When chalcopyrite lithium indium diselenide is calculated with r2SCAN, the magnetic moment is 0.00 μB per formula unit.

When Be2O7SiY2 in P-42_1m, #113 is calculated with r2SCAN, the magnetic moment is 0.00 μB per formula unit.

When Ho2O2Se in P-3m1, #164 is calculated with r2SCAN (remark: 4f moments left out), the magnetic moment is 0.00 μB per formula unit.

When CuRbS4Sm2 in Cmcm, #63 is calculated with HSE06 (remark: 4f moments left out), the magnetic moment is 0.00 μB per formula unit.